Simulation summary

According to r2SCAN+rVV10, Cs4MoO5 (I-4) has a magnetic moment of 0.00 μB/formula unit. At the HSE06 level, silver(I) selenide (No. 129) shows a magnetic moment of 0.00 μB/formula unit. At the r2SCAN+SOC level, B2 VFe (remark: doubtful) shows a magnetic moment of 0.79 μB/formula unit. At the r²SCAN level, NaRh6Sn4 (P-6m2) shows a magnetic moment of 0.00 μB/formula unit. At the PBE level, Rh₂TaHf (No. 123) shows a magnetic moment of 0.00 μB/formula unit. At the r²SCAN level, Sn₂SrSe₅ (No. 2) shows a magnetic moment of 0.00 μB/formula unit. At the PBEsol level, NiCoFeMn (No. 156) (remark: another spin order may be lower) shows a magnetic moment of 1.71 μB/formula unit. According to r2SCAN+rVV10, ScAgSe₂ (No. 164) has a magnetic moment of 0.00 μB/formula unit.